compound & space group & functional & absorption cross section per unit volume of a small sphere in water from 400 to 700 nm [μm²/μm³] & absorption cross section per unit volume of a small sphere in water from 700 to 1350 nm [μm²/μm³] \\
\hline
Ir$_2$ZrHfLa & I$\bar{4}$m2 & r2SCAN meta-GGA & 15 & 6.0 \\
Au$_2$AgCu & Pmm2 & r2SCAN meta-GGA & 28 & 1.7 \\
GaCr$_3$C$_2$ & P6$_3$/mmc & r2SCAN meta-GGA & 14 & 5.8 \\
Rh2AuZn3 & P4/mmm & r2SCAN meta-GGA & 20 & 5.1 \\
Ni$_2$FeMo & I4/mmm & r2SCAN meta-GGA & 7.4 & 3.6 \\
RuY$_3$Br$_3$ & P2$_1$/m & r²SCAN+rVV10 & 13 & 4.5 \\
Sn$_2$LaSb$_2$ & Cmcm & r²SCAN+rVV10 & 13 & 3.5 \\
NiCoTiGe & F$\bar{4}$3m & r2SCAN meta-GGA & 9.1 & 5.8 \\